- PbCaF4 (R-3m, No. 166): DFT (PBEsol) low-frequency dielectric constant 15
- B2O3 (C2, No. 5): r²SCAN+rVV10 low-frequency dielectric constant 4; vs observed: B2O3 (amorphous): static permittivity = 3.2 (trace sodium oxide impurity)
- ordered Ge0.5Si0.5O2 (Cmmm, No. 65), with the lattice vectors of SnSiO4: DFT (PBEsol) (remark: doubtful) low-frequency dielectric constant 25
- BInN2 (I-42d, No. 122): DFT (PBEsol) low-frequency dielectric constant 14
- ScInN2 (P4/mmm): DFT (PBEsol) (remark: doubtful) low-frequency dielectric constant 65
- Ca2AsBr (R-3m, No. 166): DFT (PBEsol) low-frequency dielectric constant 14
- LaLuW2N6 (Pc, No. 7): r²SCAN+rVV10 low-frequency dielectric constant 69
- ScSbO4 (Cmmm, No. 65): r2SCAN meta-GGA low-frequency dielectric constant 14
- ordered MgSn0.5Si0.5O3 (R3, No. 146): DFT (PBEsol) low-frequency dielectric constant 11
- LiAlO2 (P4/nmm, No. 129): r2SCAN meta-GGA low-frequency dielectric constant 6
- zinc-blende GaN (F-43m, No. 216): DFT (PBEsol) low-frequency dielectric constant 11; vs observed: static permittivity = 9.3 (zincblende)
- BiMg2O2(PO4) (Cmcm, No. 63): HSE06 hybrid DFT low-frequency dielectric constant 14
- LiSbTe2 (R-3m): HSE06+D3 low-frequency dielectric constant 177
- Sr(N3)2 (Ccce): r2SCAN meta-GGA low-frequency dielectric constant 6; vs observed: Sr(N3)2 (Fddd): static permittivity = 8.3
- ordered Hf0.5Zr0.5O2 (I41/a, No. 88): r2SCAN meta-GGA low-frequency dielectric constant 74; vs observed: Hf0.5Zr0.5O2 (alloy): static permittivity = 61 (10 nm film, 1 kHz, zero bias, oxygen-deficient (0.1 s ozone dose), mixed orthorhombic/tetragonal, small-signal capacitance)
- Mg2TiSiO6 (R3): DFT-LDA low-frequency dielectric constant 13